In experiments on Li2Sb (Mg2Ga type, P-62c), the density is 3.79 g/cm³ (directly measured density). At the DFT (PBE) level, Li$_{2}$Sb in P$\bar{6}$2m, #189 shows a calculated density of 3.81 g/cm3, an energy above the convex hull of competing phases of -13 meV atom⁻¹, a cohesive energy E$_{c}$ of 2.55 eV atom⁻¹ and a N(E$_{F}$) of 0.28 per eV per atom.

At the DFT (LDA) level, NaNCO in R3m, #160 (under an applied pressure of 2.5 GPa) shows an electron band mass of 0.59 m_0.

At the DFT (LDA) level, a neutral vacancy on the Zn sublattice (V$_{\mathrm{Zn}}$) (site 1 of 3) in ordered Cd$_{0.25}$Zn$_{0.75}$S in P3m1, #156 (supercell size: 32 atoms) (remark: doubtful: the moment doesn't fit the electron count, so bands are partly filled on this k-mesh) shows a total spin magnetic moment of the cell of 1.596 Bohr magnetons and a largest local spin magnetic moment μ$_{spin}$ of 0.288 Bohr magnetons.

At the PBEsol+DMFT at 600 K, paramagnetic level, pyrite-type manganese ditelluride (double counting: following, kelvin: 600) shows a band gap of the paramagnetic state from DMFT of 0.3 eV, a largest long-time local moment (z component, paramagnetic DMFT) of 4.7 Bohr magnetons and a largest instantaneous local magnetic moment along one axis from DMFT of 4.74 Bohr magnetons.

At the r²SCAN+rVV10 level, CsTl$_{2}$F$_{3}$ in I4/mmm, #139 shows a calculated density of 7.24 g/cm3, an energy above the convex hull of competing phases of 58 meV atom⁻¹ and a cohesive energy E$_{c}$ of 3.53 eV atom⁻¹.

According to DFT (r2SCAN), V$_{5}$Co$_{4}$Ge$_{4}$ in P$\bar{4}$3m, #215 has a calculated density of 7.45 g/cm3, an energy above the convex hull of competing phases of 74 meV atom⁻¹, a cohesive energy E$_{c}$ of 4.72 eV atom⁻¹ and a N(E$_{F}$) of 0.41 per eV per atom.

At the DFT (PBE) level, Tl$_{3}$Ag$_{5}$Te$_{4}$ in Pm, #6 shows a calculated density of 7.88 g/cm3, an energy above the convex hull of competing phases of 36 meV atom⁻¹ and a cohesive energy E$_{c}$ of 2.50 eV atom⁻¹.

According to PBEsol, quasi-harmonic to first order, PrAcI$_{6}$ in P$\bar{6}$, #174 has a PBEsol coefficient of linear thermal expansion (CLTE) at room temperature, averaged over the three axes of 20.8 ppm/°C and an average Grüneisen parameter at room temperature (PBEsol) of 1.42.